First-principles data

Crystal & Space group & Theory & Volume-normalised absorption cross-section of a small spherical particle in water over 400–700 nm [μm²/μm³] & Volume-normalised absorption cross-section of a small spherical particle in water over 700–1350 nm [μm²/μm³] \\
\hline
Cu3GaPt2 & Pmm2, No. 25 & r2SCAN meta-GGA & 19 & 5.1 \\
ScPdGa3 & Pm-3m & r2SCAN meta-GGA & 14 & 4.7 \\